Computed values

r2SCAN gives Ge(SeO3)2 (space group Pa-3) an incompressibility of 63 GPa. PBEsol predicts that Pb₂CuO₂ClBr (space group I4mm, no. 107) has an E_form of -1.0 eV per atom. r2SCAN predicts that V₂H (space group C222, no. 21) (lattice fixed to that of Ta₂H) has a dimensionless electron–phonon coupling λel-ph of 0.987 and an electronic mean free path at T = 300 K of 1.692 nm. r²SCAN+D3(BJ) predicts that a 2D form of SbTeCl (space group P3m1, no. 156) (2 ML) has a computed VBM–CBM gap of 0.7 eV.